Q: What does DFT-r2SCAN give for the Mg-Nb-Fe-Ir compound MgNbFeIr (space group F-43m)?
A: The cohesive energy with SOC is 5.01 eV per atom.

Q: What does r2SCAN+rVV10 give for KTaH2Cl8 (space group P-1)?
A: The cohesive energy with SOC is 3.41 eV per atom.

Task: estimate the DFT-r2SCAN result for Sc2IrO6 (scandium iridium oxide) (space group P4_2/mnm).
Answer: cohesive energy with SOC 5.92 eV per atom

Q: What does DFT-r2SCAN give for K2Ta2O3F6 (space group Pnma)?
A: The cohesive energy with SOC is 5.71 eV per atom.

Task: estimate the r2SCAN+rVV10 result for PtC10N2H10Cl4 (space group C2/m).
Answer: cohesive energy with SOC 4.70 eV per atom

Q: What does DFT-r2SCAN give for K3NaPt2O6 (potassium sodium platinum oxide) (space group C2/m)?
A: The cohesive energy with SOC is 3.84 eV per atom.

Q: What does DFT-r2SCAN give for Rb3TaO4 (rubidium tantalum oxide) (space group Pnma)?
A: The cohesive energy with SOC is 5.06 eV per atom.

Task: estimate the r2SCAN+rVV10 result for Na2TaCl6 (sodium tantalum chloride) (space group P2_1/c).
Answer: cohesive energy with SOC 3.81 eV per atom

Q: What does r2SCAN+rVV10 give for NH4W(N2H5)S4 (space group Pnma)?
A: The cohesive energy with SOC is 3.65 eV per atom.

Q: What does DFT-r2SCAN give for Ir2FeAl (space group P4/mmm)?
A: The cohesive energy with SOC is 5.86 eV per atom.

Task: estimate the DFT-r2SCAN result for LiLuW2O8 (lithium lutetium tungsten oxide) (space group P2/c).
Answer: cohesive energy with SOC 6.37 eV per atom

Q: What does DFT-r2SCAN give for TiNi2Pt9 (space group P4/mmm)?
A: The cohesive energy with SOC is 5.37 eV per atom.